Calculated properties

Task: estimate the HSE06 + spin-orbit coupling result for electrons as charge carriers in alpha-trimagnesium dibismuthide.
Answer: thermoelectric power (TEP) at 600 K with doping of 1e+18 per cubic centimetre -60 μV K⁻¹, thermoelectric power (TEP) at 600 K with doping of 1e+19 per cubic centimetre -60 μV K⁻¹, thermoelectric power (TEP) at 600 K with doping of 1e+20 per cubic centimetre -65 μV K⁻¹ and thermoelectric power (TEP) at 600 K with doping of 1e+21 per cubic centimetre -55 μV K⁻¹

Task: estimate the r2SCAN + spin-orbit coupling result for holes in the valence band of As₃PSn₂Zn₂ (No. 5) (remark: The undoped crystal's own electrons and holes change the coefficient by 10 μV/K or more up to 10¹⁸ per cm³ at 600 K and up to 10¹⁹ at 900 K, and the second set's often at heavier doping and lower temperature too. Those values hang on the gap, and on giving electrons and holes the same relaxation time. r2SCAN usually makes a gap too narrow. HSE06 gives these bands a gap of 0.95 eV).
Answer: thermoelectric power (TEP) at 600 K with doping of 1e+18 per cubic centimetre 545 μV K⁻¹, thermoelectric power (TEP) at 600 K with doping of 1e+19 per cubic centimetre 361 μV K⁻¹, thermoelectric power (TEP) at 600 K with doping of 1e+20 per cubic centimetre 190 μV K⁻¹ and thermoelectric power (TEP) at 600 K with doping of 1e+21 per cubic centimetre 76 μV K⁻¹

Q: What does HSE06 + spin-orbit coupling give for holes in SrCa5S6 (C2/m)?
A: The thermoelectric power (TEP) at 600 K with doping of 1e+18 per cubic centimetre is 636 μV K⁻¹, the thermoelectric power (TEP) at 600 K with doping of 1e+19 per cubic centimetre is 439 μV K⁻¹, the thermoelectric power (TEP) at 600 K with doping of 1e+20 per cubic centimetre is 251 μV K⁻¹ and the thermoelectric power (TEP) at 600 K with doping of 1e+21 per cubic centimetre is 107 μV K⁻¹.

Q: What does HSE06 + spin-orbit coupling give for holes in the valence band of Bi₄GeSTe₆ (No. 164)?
A: The thermoelectric power (TEP) at 600 K with doping of 1e+18 per cubic centimetre is -18 μV K⁻¹, the thermoelectric power (TEP) at 600 K with doping of 1e+19 per cubic centimetre is 99 μV K⁻¹, the thermoelectric power (TEP) at 600 K with doping of 1e+20 per cubic centimetre is 144 μV K⁻¹ and the thermoelectric power (TEP) at 600 K with doping of 1e+21 per cubic centimetre is 41 μV K⁻¹.

Q: What does HSE06 + spin-orbit coupling give for electrons as charge carriers in Na₃O₂Tl (No. 62)?
A: The thermoelectric power (TEP) at 600 K with doping of 1e+18 per cubic centimetre is -606 μV K⁻¹, the thermoelectric power (TEP) at 600 K with doping of 1e+19 per cubic centimetre is -408 μV K⁻¹, the thermoelectric power (TEP) at 600 K with doping of 1e+20 per cubic centimetre is -215 μV K⁻¹ and the thermoelectric power (TEP) at 600 K with doping of 1e+21 per cubic centimetre is -60 μV K⁻¹.

Task: estimate the r2SCAN+U + spin-orbit coupling result for holes in the valence band of CaF₆Ni (No. 148) (remark: The holes are so heavy that they may hop rather than move in bands, which the calculation assumes).
Answer: thermoelectric power (TEP) at 600 K with doping of 1e+18 per cubic centimetre 872 μV K⁻¹, thermoelectric power (TEP) at 600 K with doping of 1e+19 per cubic centimetre 674 μV K⁻¹, thermoelectric power (TEP) at 600 K with doping of 1e+20 per cubic centimetre 476 μV K⁻¹ and thermoelectric power (TEP) at 600 K with doping of 1e+21 per cubic centimetre 277 μV K⁻¹

Task: estimate the r2SCAN + spin-orbit coupling result for electrons as charge carriers in INaO₆Sr₂ (No. 14).
Answer: thermoelectric power (TEP) at 600 K with doping of 1e+18 per cubic centimetre -526 μV K⁻¹, thermoelectric power (TEP) at 600 K with doping of 1e+19 per cubic centimetre -330 μV K⁻¹, thermoelectric power (TEP) at 600 K with doping of 1e+20 per cubic centimetre -150 μV K⁻¹ and thermoelectric power (TEP) at 600 K with doping of 1e+21 per cubic centimetre -42 μV K⁻¹

Q: What does r2SCAN + spin-orbit coupling give for holes in the valence band of GaO₃Sc (No. 194)?
A: The thermoelectric power (TEP) at 600 K with doping of 1e+18 per cubic centimetre is 712 μV K⁻¹, the thermoelectric power (TEP) at 600 K with doping of 1e+19 per cubic centimetre is 515 μV K⁻¹, the thermoelectric power (TEP) at 600 K with doping of 1e+20 per cubic centimetre is 323 μV K⁻¹ and the thermoelectric power (TEP) at 600 K with doping of 1e+21 per cubic centimetre is 171 μV K⁻¹.

Q: What does HSE06 + spin-orbit coupling give for holes in the valence band of niobium(IV) chloride (NbCl₄) (No. 12) (remark: The holes are so heavy that they may hop rather than move in bands, which the calculation assumes)?
A: The thermoelectric power (TEP) at 600 K with doping of 1e+18 per cubic centimetre is 782 μV K⁻¹, the thermoelectric power (TEP) at 600 K with doping of 1e+19 per cubic centimetre is 584 μV K⁻¹, the thermoelectric power (TEP) at 600 K with doping of 1e+20 per cubic centimetre is 384 μV K⁻¹ and the thermoelectric power (TEP) at 600 K with doping of 1e+21 per cubic centimetre is 176 μV K⁻¹.

Q: What does r2SCAN + spin-orbit coupling give for holes in the valence band of fluoborite (BF₃Mg₃O₃) (remark: The holes are so heavy that they may hop rather than move in bands, which the calculation assumes)?
A: The thermoelectric power (TEP) at 600 K with doping of 1e+18 per cubic centimetre is 921 μV K⁻¹, the thermoelectric power (TEP) at 600 K with doping of 1e+19 per cubic centimetre is 723 μV K⁻¹, the thermoelectric power (TEP) at 600 K with doping of 1e+20 per cubic centimetre is 525 μV K⁻¹ and the thermoelectric power (TEP) at 600 K with doping of 1e+21 per cubic centimetre is 326 μV K⁻¹.

Task: estimate the r2SCAN + spin-orbit coupling result for electrons as charge carriers in Ca₃CrN₄ (No. 62).
Answer: thermoelectric power (TEP) at 600 K with doping of 1e+18 per cubic centimetre -669 μV K⁻¹, thermoelectric power (TEP) at 600 K with doping of 1e+19 per cubic centimetre -471 μV K⁻¹, thermoelectric power (TEP) at 600 K with doping of 1e+20 per cubic centimetre -276 μV K⁻¹ and thermoelectric power (TEP) at 600 K with doping of 1e+21 per cubic centimetre -107 μV K⁻¹

Task: estimate the HSE06 + spin-orbit coupling result for holes in the valence band of As₂BaPd (No. 63).
Answer: thermoelectric power (TEP) at 600 K with doping of 1e+18 per cubic centimetre 2 μV K⁻¹, thermoelectric power (TEP) at 600 K with doping of 1e+19 per cubic centimetre 2 μV K⁻¹, thermoelectric power (TEP) at 600 K with doping of 1e+20 per cubic centimetre 2 μV K⁻¹ and thermoelectric power (TEP) at 600 K with doping of 1e+21 per cubic centimetre 2 μV K⁻¹

Q: What does r2SCAN + spin-orbit coupling give for holes in the valence band of SeSr₅Te₄ (No. 139)?
A: The thermoelectric power (TEP) at 600 K with doping of 1e+18 per cubic centimetre is 542 μV K⁻¹, the thermoelectric power (TEP) at 600 K with doping of 1e+19 per cubic centimetre is 346 μV K⁻¹, the thermoelectric power (TEP) at 600 K with doping of 1e+20 per cubic centimetre is 166 μV K⁻¹ and the thermoelectric power (TEP) at 600 K with doping of 1e+21 per cubic centimetre is 54 μV K⁻¹.

Q: What does r2SCAN + spin-orbit coupling give for electrons as charge carriers in AlCoFeTi (No. 216) (remark: The undoped crystal's own electrons and holes change the coefficient by 10 μV/K or more up to 10¹⁹ per cm³ at 600 K and up to 10²⁰ at 900 K, and the second set's often at heavier doping and lower temperature too. Those values, of which some even have their sign reversed, hang on the gap, and on giving electrons and holes the same relaxation time. HSE06 gives these bands a gap of 1.43 eV)?
A: The thermoelectric power (TEP) at 600 K with doping of 1e+18 per cubic centimetre is 12 μV K⁻¹, the thermoelectric power (TEP) at 600 K with doping of 1e+19 per cubic centimetre is -296 μV K⁻¹, the thermoelectric power (TEP) at 600 K with doping of 1e+20 per cubic centimetre is -375 μV K⁻¹ and the thermoelectric power (TEP) at 600 K with doping of 1e+21 per cubic centimetre is -189 μV K⁻¹.